DFT results

According to DFT (r2SCAN), La2ScGaO6 (P21/c) has a rms displacement along one axis at 0 K (La) of 0.034 Å, a rms displacement along one axis at 0 K (Sc) of 0.038 Å, a rms displacement along one axis at 0 K (Ga) of 0.035 Å and a rms displacement along one axis at 0 K (O) of 0.057 Å.

According to r²SCAN+rVV10, La6ScSe8 (Fm-3m) has an electrons per atom (filled shells, La 5d) of 2.0, an electrons per atom (filled shells, La 4f) of 0.2, a band centre from the Fermi level (filled shells, La 4f) of -2.66 eV, an electrons per atom (filled shells, Sc 3d) of 1.7, a band centre from the Fermi level (filled shells, Sc 3d) of -3.42 eV and an electrons per atom (filled shells, Se 4p) of 4.5.

According to DFT (r2SCAN), Ba2Pd3As (Pmm2) has an interband ε2 (3 eV) of 9.0 and an interband ε2 (5 eV) of 4.4.

According to a learned potential, on a structure that the potential relaxed and DFT didn't, Lu2IrB2 (P4/mbm) has a volume by a learned potential, on a structure that it relaxed and DFT didn't of 14.10 Å³ per atom, a formation energy by a learned potential, on a structure that it relaxed and DFT didn't of -0.672 eV per atom and an energy above rivals by a learned potential, on a structure that it relaxed and DFT didn't of 168 meV per atom.